Calculated properties

Ni6CuZn2 in C2/m; r2SCAN meta-GGA; E_above_hull: 28 meV atom⁻¹; cohesion energy: 3.95 eV per atom; total density of states (TDOS) at E_F: 0.71 per eV per atom; bare Sommerfeld coefficient: 15.12 mJ/(mol K²); volumetric mass density: 9.14 g/cm^3
CrWCo10 in Cm; PBEsol+DMFT; Sommerfeld constant: 95.03 mJ/(mol K²)
ScHfIrAu in P4mm, No. 99; r2SCAN meta-GGA; E_above_hull: 117 meV atom⁻¹; cohesion energy: 6.07 eV per atom; total density of states (TDOS) at E_F: 0.73 per eV per atom; bare Sommerfeld coefficient: 6.92 mJ/(mol K²); volumetric mass density: 13.95 g/cm^3; formation energy per atom including spin-orbit coupling: -0.851 eV per atom
Mg3HfNi8Ga4 in P-6m2, No. 187; r2SCAN, quasi-harmonic to first order, at constant pressure, with the electrons' part, if any; C_P (r²SCAN, T = 300 K): 384 J/(mol K)
FeB-type MnB in Pnma, +2% biaxial strain in the (100) plane; PBEsol+DMFT; Sommerfeld constant: 24.98 mJ/(mol K²) [experiment: unstrained MnB (Pnma): Sommerfeld coefficient = 5.48 mJ/(mol K²)]
Ag5Ge in Cmmm, No. 65; r2SCAN meta-GGA; E_above_hull: 100 meV atom⁻¹; cohesion energy: 2.94 eV per atom; total density of states (TDOS) at E_F: 0.30 per eV per atom; bare Sommerfeld coefficient: 4.26 mJ/(mol K²); volumetric mass density: 9.78 g/cm^3
Nb2Pd3Pt4 in C2/m, No. 12; r2SCAN meta-GGA; E_above_hull: 27 meV atom⁻¹; cohesion energy: 5.91 eV per atom; total density of states (TDOS) at E_F: 0.54 per eV per atom; bare Sommerfeld coefficient: 11.34 mJ/(mol K²); volumetric mass density: 15.37 g/cm^3; formation energy per atom including spin-orbit coupling: -0.573 eV per atom
MnIr4Al5 in P4/mmm, No. 123; r2SCAN meta-GGA; E_above_hull: 35 meV atom⁻¹; cohesion energy: 5.86 eV per atom; total density of states (TDOS) at E_F: 0.18 per eV per atom; bare Sommerfeld coefficient: 4.2 mJ/(mol K²); volumetric mass density: 11.79 g/cm^3; formation energy per atom including spin-orbit coupling: -0.865 eV per atom
Hf4Ru5Si in R-3m; a learned potential, quasi-harmonic to first order, at constant pressure, without any electrons' part, on a structure that the potential relaxed and DFT didn't; constant-pressure heat capacity at room temperature from a machine-learning potential: 237 J/(mol K)
Sc2HfFe in Pnma, No. 62; r2SCAN meta-GGA; E_above_hull: 162 meV atom⁻¹; cohesion energy: 4.71 eV per atom; total density of states (TDOS) at E_F: 0.74 per eV per atom; bare Sommerfeld coefficient: 6.96 mJ/(mol K²); volumetric mass density: 6.66 g/cm^3; formation energy per atom including spin-orbit coupling: 0.062 eV per atom
CaMg2ZnF8 in Cmmm, No. 65; r2SCAN meta-GGA; C_V,m at 50 K: 38 J/(mol K); C_V,m at 100 K: 113 J/(mol K); C_V,m at 200 K: 211 J/(mol K); C_V,m at 298 K: 252 J/(mol K); C_V,m at 600 K: 286 J/(mol K); C_V,m at 1000 K: 294 J/(mol K)
NiPd in R-3m, No. 166; PBEsol+DMFT; Sommerfeld constant: 39.20 mJ/(mol K²)
In3Ga3Bi in R-3; r2SCAN meta-GGA; E_above_hull: 118 meV atom⁻¹; cohesion energy: 2.48 eV per atom; total density of states (TDOS) at E_F: 0.42 per eV per atom; bare Sommerfeld coefficient: 6.86 mJ/(mol K²); volumetric mass density: 7.46 g/cm^3; formation energy per atom including spin-orbit coupling: 0.096 eV per atom
Zr2RhPd5 in Pbam, No. 55; r2SCAN meta-GGA; E_above_hull: 0.0 meV atom⁻¹; cohesion energy: 5.50 eV per atom; total density of states (TDOS) at E_F: 0.35 per eV per atom; bare Sommerfeld coefficient: 6.56 mJ/(mol K²); volumetric mass density: 10.71 g/cm^3
AgCu3Co4O12 in Im-3, No. 204; r2SCAN+U; E_above_hull: 134 meV atom⁻¹; total density of states (TDOS) at E_F: 0.53 per eV per atom; bare Sommerfeld coefficient: 24.8 mJ/(mol K²); volumetric mass density: 6.75 g/cm^3
Ti4InAsN2 in P-6m2; r2SCAN meta-GGA; E_above_hull: 48 meV atom⁻¹; cohesion energy: 5.51 eV per atom; total density of states (TDOS) at E_F: 0.47 per eV per atom; bare Sommerfeld coefficient: 8.80 mJ/(mol K²); volumetric mass density: 6.24 g/cm^3
Ti3Se in I-4, No. 82; PBEsol+DMFT; Sommerfeld constant: 9.568 mJ/(mol K²)
La2TaIr3 in R-3m; r2SCAN meta-GGA; E_above_hull: 0.0 meV atom⁻¹; cohesion energy: 6.96 eV per atom; total density of states (TDOS) at E_F: 0.55 per eV per atom; bare Sommerfeld coefficient: 7.80 mJ/(mol K²); volumetric mass density: 14.23 g/cm^3; formation energy per atom including spin-orbit coupling: -0.753 eV per atom
W3Co4Ag in P3m1, No. 156, on the lattice of Ti3Co4Ag; PBEsol+DMFT; Sommerfeld constant: 67.264 mJ/(mol K²)
HfTi5N5 in C2/m, No. 12; r2SCAN meta-GGA; C_V,m at 50 K: 15 J/(mol K); C_V,m at 100 K: 70 J/(mol K); C_V,m at 200 K: 158 J/(mol K); C_V,m at 298 K: 206 J/(mol K); C_V,m at 600 K: 254 J/(mol K); C_V,m at 1000 K: 266 J/(mol K)
VSn in P6/mmm, No. 191, +1% biaxial strain in the (10-10) plane; PBEsol+DMFT; Sommerfeld constant: 7.700 mJ/(mol K²)
Ni-B metallic glass (22 at.% B, balance Ni); r2SCAN meta-GGA (remark: a learned potential made the glass); vibrational entropy at room temperature: 2.99 k_B per atom; vibrational zero-point energy: 49.6 meV atom⁻¹
nickel monoboride (NiB) in I4_1/amd, No. 141; DFT (PBEsol); wavenumber of the lowest-lying optical phonon at the Brillouin zone centre (negative if imaginary): 144.4 cm-1; average linear thermal expansion coefficient at room temperature: 8.622 ×10⁻⁶ K⁻¹; overall Grueneisen parameter (T = 300 K): 1.813; isobaric heat capacity at room temperature: 38.34 J/(mol K); entropy at 298.15 K: 35.50 J/(mol K) [experiment: NiB (Cmcm): heat capacity = 34.63 J/(mol K) (298.15 K), standard entropy = 30.1 J/(mol K) (298 K)]
MgAu7 in Fm-3m, No. 225; r2SCAN meta-GGA; E_above_hull: 31 meV atom⁻¹; cohesion energy: 3.39 eV per atom; total density of states (TDOS) at E_F: 0.32 per eV per atom; bare Sommerfeld coefficient: 6.08 mJ/(mol K²); volumetric mass density: 16.69 g/cm^3; formation energy per atom including spin-orbit coupling: -0.183 eV per atom
FeV2Te4 in C2/m, No. 12; r2SCAN meta-GGA; E_above_hull: 68 meV atom⁻¹; cohesion energy: 3.69 eV per atom; total density of states (TDOS) at E_F: 0.32 per eV per atom; bare Sommerfeld coefficient: 5.32 mJ/(mol K²); volumetric mass density: 6.55 g/cm^3; formation energy per atom including spin-orbit coupling: -0.389 eV per atom
RbGdW2O8 in C2/c, No. 15; r2SCAN meta-GGA; phonon entropy S_ph(50 K): 24 J/(mol K); phonon entropy S_ph(100 K): 78 J/(mol K); phonon entropy S_ph(200 K): 180 J/(mol K); phonon entropy S_ph(298 K): 263 J/(mol K); phonon entropy S_ph(600 K): 440 J/(mol K); phonon entropy S_ph(1000 K): 586 J/(mol K)
SrAg2Ga2 in I4/mmm, No. 139; r2SCAN meta-GGA; E_above_hull: 23 meV atom⁻¹; cohesion energy: 2.98 eV per atom; total density of states (TDOS) at E_F: 0.43 per eV per atom; bare Sommerfeld coefficient: 5.10 mJ/(mol K²); volumetric mass density: 6.72 g/cm^3
LuNi2Si2 in I4/mmm, No. 139, +2% uniaxial strain along [100]; PBEsol+DMFT; Sommerfeld constant: 7.605 mJ/(mol K²)
SrFeAl4 in Pmma, No. 51; r2SCAN meta-GGA; E_above_hull: 50 meV atom⁻¹; cohesion energy: 3.70 eV per atom; total density of states (TDOS) at E_F: 0.31 per eV per atom; bare Sommerfeld coefficient: 4.32 mJ/(mol K²); volumetric mass density: 3.59 g/cm^3
TiZr3N4 in Pmmm; PBEsol+DMFT; Sommerfeld constant: 7.552 mJ/(mol K²)
Ba7InSb2O2 in I4/mmm, No. 139; r2SCAN+rVV10; E_above_hull: 15 meV atom⁻¹; cohesion energy: 4.10 eV per atom; total density of states (TDOS) at E_F: 0.12 per eV per atom; bare Sommerfeld coefficient: 3.4 mJ/(mol K²); volumetric mass density: 5.38 g/cm^3; formation energy per atom including spin-orbit coupling: -1.644 eV per atom
PuGa in Immm, No. 71; r2SCAN meta-GGA; E_above_hull: 0.0 meV atom⁻¹; cohesion energy: 3.55 eV per atom; total density of states (TDOS) at E_F: 1.24 per eV per atom; bare Sommerfeld coefficient: 5.86 mJ/(mol K²); volumetric mass density: 11.71 g/cm^3; formation energy per atom including spin-orbit coupling: -0.491 eV per atom